{"compound": "Ag3AlGa2S6", "space_group": "P31c", "method": "PBEsol", "cell volume V [Å³]": 436.5, "number of atoms in the cell": 24}
{"compound": "MgHfZrIn3", "space_group": "I4/mmm", "method": "HSE06", "cell volume V (24 atoms) [Å³]": 527.4}
{"compound": "K2LiAsF6", "space_group": "Fm-3m", "method": "r2SCAN", "cell volume V (40 atoms) [Å³]": 546.0, "volume per atom [Å³]": 13.65}
{"compound": "Fe2Pd6Ag", "space_group": "C2/m", "method": "r2SCAN", "cell volume V [Å³]": 264.8, "number of formula units Z": 2}
{"compound": "CuZn3InS5", "space_group": "P1", "method": "r2SCAN", "cell volume V (Z = 2) [Å³]": 404.4}
{"compound": "Si3Ge", "space_group": "P-4m2", "method": "GFN1-xTB (tight binding)", "cell volume V [Å³]": 90.22, "number of atoms in the cell": 4, "volume per atom [Å³]": 22.55}
{"compound": "PbSi3Te4", "space_group": "Pm-3m", "method": "r2SCAN+rVV10", "cell volume V (Z = 1) [Å³]": 216.9}
{"compound": "Ti3B2", "space_group": "P4/mbm", "method": "MS1", "cell volume V [Å³]": 118.0, "number of formula units Z": 2}
{"compound": "CaPd3Au2", "space_group": "P6/mmm", "method": "r2SCAN", "cell volume V (6 atoms) [Å³]": 113.6}
{"compound": "GaAl2As3", "space_group": "P3m1", "method": "LDA", "cell volume V [Å³]": 134.2, "number of formula units Z": 1}
{"compound": "Hf3ZrO8", "space_group": "I-42m", "method": "PBE", "cell volume V (48 atoms) [Å³]": 545.1}
{"compound": "CsCdAs", "space_group": "P4/nmm", "method": "LAK", "cell volume V [Å³]": 201.0, "number of atoms in the cell": 6, "volume per atom [Å³]": 33.50}
{"compound": "CuMnO2", "space_group": "C2/m", "method": "r2SCAN+U", "cell volume V (8 atoms) [Å³]": 92.64}
{"compound": "Sc3TiGa2Co6", "space_group": "Immm", "method": "HSE06", "cell volume V [Å³]": 316.1, "number of formula units Z": 2}
{"compound": "TiRuSi", "space_group": "Pnma", "method": "r2SCAN+SOC", "cell volume V [Å³]": 173.1, "number of formula units Z": 4, "volume per atom [Å³]": 14.42}
{"compound": "Nb3Fe8Pt", "space_group": "R3m", "method": "r2SCAN", "cell volume V (hexagonal axes, 36 atoms) [Å³]": 480.2, "volume per atom [Å³]": 13.34}
{"compound": "FeCo4In5", "space_group": "P4/mmm", "method": "r2SCAN", "remark": "doubtful", "cell volume V [Å³]": 154.7, "number of atoms in the cell": 10}
{"compound": "Sc2CoGaGe", "space_group": "C2/m", "method": "PBEsol", "cell volume V (Z = 4) [Å³]": 335.4}
{"compound": "C36H28CuN2O2", "space_group": "P-1", "method": "r2SCAN+rVV10", "cell volume V [Å³]": 654.8, "number of formula units Z": 1}
{"compound": "Ni3AgAu2In6", "space_group": "R-3", "method": "PET-OMat-S (machine-learned potential)", "cell volume V (hexagonal axes) [Å³]": 738.9, "number of atoms in the cell": 36}
{"compound": "La2ScAlO6", "space_group": "R-3", "method": "SevenNet-l3i5 (machine-learned potential)", "cell volume V (hexagonal axes) [Å³]": 370.2, "number of atoms in the cell": 30}
{"compound": "PdTiO4", "space_group": "Cmmm", "method": "r2SCANh", "cell volume V (Z = 2) [Å³]": 124.6}
{"compound": "ScAsS4", "space_group": "I-4", "method": "LDA", "cell volume V [Å³]": 258.2, "number of atoms in the cell": 12}
{"compound": "Ca3Ag3P2As", "space_group": "P-6", "method": "PBEsol", "cell volume V (Z = 1) [Å³]": 176.4}